Simulation summary

Task: estimate the r2SCAN+U+rVV10 shifted to the HSE06 gap result for K2PbMnCl6 (space group C2/m, monoclinic).
Answer: onset of direct absorption at 1 per μm 4.58 eV, theoretical onset above band gap 0.14 eV, onset of direct absorption at 10 per μm 4.89 eV, direct absorption at 589 nm 0.00 per μm and efficiency of an ideal solar cell 0.5 μm thick by direct absorption 0.0 %

Q: What does HSE06 with spin–orbit coupling give for electrons as charge carriers in AgP3O8 (space group C2/m, monoclinic)?
A: The Seebeck coefficient at 900 K (doping 1e+18 per cm³) is -562 μV/K, the Seebeck coefficient at 900 K (doping 1e+19 per cm³) is -365 μV/K and the Seebeck coefficient at 900 K (doping 1e+20 per cm³) is -179 μV/K.

Q: What does r2SCAN+rVV10, from the optical spectrum give for BaY2O2 (space group I4/mmm, tetragonal)?
A: The plasma energy of the free electrons is 1.85 eV.

Q: What does r2SCAN+U+rVV10 give for Cs2PbCoBr6 (space group C2/m, monoclinic)?
A: The net magnetic moment is 0.00 μB/atom.

Task: estimate the r²SCAN result for ScTaCoRu (space group P4mm, tetragonal).
Answer: site moments (Sc) -0.09 μB, site moments (Ta) -0.07 μB, site moments (Co) 1.45 μB and site moments (Ru) 0.07 μB

Q: What does r2SCAN+rVV10 give for LaYAg2Sb4 (space group P4mm)?
A: The field gradient Vzz (La) is 4.11 ×10²¹ V/m², the field gradient's asymmetry (La) is 0.00, the quadrupole coupling size (La) is 20.5 MHz, the highest NQR line (La) is 4.39 MHz, the field gradient Vzz (Y) is 1.35 ×10²¹ V/m² and the field gradient's asymmetry (Y) is 0.00.

Task: estimate the GGA-PBEsol result for Cd3Zn2Se3Te2 (space group R3m, rhombohedral) (at 4 GPa).
Answer: volume 21.4 Å³/atom

Q: What does r²SCAN give for PrHS (space group P63/mmc, hexagonal)?
A: The density is 5.51 g/cm³ and the energy above competing phases is -96 meV/atom.

Task: estimate the r2SCAN+rVV10 result for LiAgH2F8 (space group P-1).
Answer: energy above hull 28 meV/atom, cohesive energy 2.89 eV/atom and density 3.40 g/cm³

Task: estimate the PET-OMat-S (machine-learned potential) result for W2Co3Al (space group Cmmm, orthorhombic) (on the lattice of Ti2Co3Al).
Answer: lowest optical phonon at the zone centre (negative if imaginary) 19.55 cm⁻¹

Task: estimate the r²SCAN result for Na2Ca2NpO6 (space group C2/m).
Answer: nearest neighbours (Np–O) 2.04 Å, nearest neighbours (Ca–O) 2.30 Å and nearest neighbours (Na–O) 2.46 Å

Q: What does r²SCAN give for Sr2TmTaO6 (space group P21/c, monoclinic)?
A: The quadrupole coupling size (Ta) is 228 MHz and the highest NQR line (Ta) is 46.5 MHz.

Task: estimate the r²SCAN result for GdCu2InO4 (space group P-3m1, trigonal).
Answer: largest spin moment within a sphere 6.84 μB

Task: estimate the HSE result for NaLiSnO3 (space group C2/m, monoclinic).
Answer: theoretical band gap 4.77 eV

Q: What does r²SCAN give for Mg2Au2Al (space group P4/mbm, tetragonal)?
A: The unscreened plasma energy of free electrons is 7.35 eV, the least unscreened plasma energy over polarisations is 7.23 eV, the lowest plasmon is 8.82 eV, the plasmonic quality −ε1/ε2 at 633 nm is 2.1, the sunlight absorbed by an opaque piece is 14 % and the daylight through a 10 nm film is 26 %.

Task: estimate the r²SCAN result for Cs3Ag2Cl2Br3 (space group I4/mmm, tetragonal) (+2% uniaxial strain along [110]).
Answer: lowest optical phonon at the zone centre (negative if imaginary) 15.44 cm⁻¹, mean electronic relative permittivity 2.869 and long-wavelength refractive index (mean over directions) 1.694

Q: What does r²SCAN give for WNb (space group P42/mmc, tetragonal)?
A: The density of states within about 0.2 eV of the Fermi level is 0.881 states/eV per atom.

Q: What does r²SCAN give for Yb2Co3Ga9 (space group Cmcm)?
A: The electrons per atom (filled shells, Ga 4s) is 1.0, the band centre from the Fermi level (filled shells, Ga 4s) is -6.58 eV, the electrons per atom (filled shells, Ga 4p) is 2.1 and the band centre from the Fermi level (filled shells, Ga 4p) is -3.68 eV.

Q: What does r²SCAN give for CuTcO4 (space group Cmcm, orthorhombic)?
A: The mean electron effective mass is 0.82 m_e.

Task: estimate the DFT-LDA result for FeOCl (space group Pmmn, orthorhombic).
Answer: elastic constant C33 39.9 GPa, elastic constant C44 15.2 GPa and elastic constant C66 34.1 GPa

Task: estimate the HSE result for Rb2LiBi (space group Cmcm, orthorhombic) (-1% biaxial strain in the (001) plane).
Answer: lowest optical phonon at the zone centre (negative if imaginary) 38.40 cm⁻¹

Q: What does r²SCAN give for Zr5TiIr6 (space group C2/m, monoclinic)?
A: The states at the Fermi level is 0.34 per eV per atom.

Task: estimate the r²SCAN result for MoRh2Pt4 (space group C2/m, monoclinic).
Answer: states at Fermi level with spin-orbit coupling 0.75 per eV per atom

Task: estimate the r²SCAN result for NpFe2Si2 (space group I4/mmm, tetragonal).
Answer: shear modulus 65.3 GPa, Young's modulus 163 GPa, Poisson ratio 0.25, density 8.56 g/cm³, hydrostatic bulk modulus 107 GPa and universal anisotropy index 0.29